Within PET-OMat-S (machine-learned potential), Mg3BN3 (space group P63/m) is found to have a cell volume of 144.8 Å³ and a number of atoms in the cell of 14.
Within PBE+D3(BJ), SnSrLi$_{2}$S$_{4}$ (space group I$\bar{4}$2m, no. 121) is found to have a cell volume of 350.0 Å³, a number of formula units Z of 2 and a volume per atom of 21.88 Å³.
AlTa (space group Pm$\bar{3}$m, no. 221) was studied in PBE, where its cell volume (Z = 1) equals 33.55 Å³ and its volume per atom equals 16.77 Å³.
Within PET-OMAD-S (machine-learned potential), rock-salt YSb (space group Fm-3m) is found to have a cell volume of 228.6 Å³ and a number of atoms in the cell of 8.